| compound | symmetry | case | theory | remark | energy difference ΔE with respect to the P-43m ordered configuration [meV atom⁻¹] |
|---|---|---|---|---|---|
| orthorhombic ScB3N4 | Amm2 | ordered, space group Ima2 | r2SCAN | doubtful: a label or description may not fit the structure that was computed | -236.8 |